{"formula": "Ga₂AgZr", "sg": "P4/mmm", "xc": "HSE06", "cell volume (Z = 1) [Å³]": 70.52}
{"formula": "VTaMoNbS₈", "sg": "Pmmm", "xc": "SevenNet-l3i5 (machine-learned potential)", "cell volume (12 atoms) [Å³]": 232.8}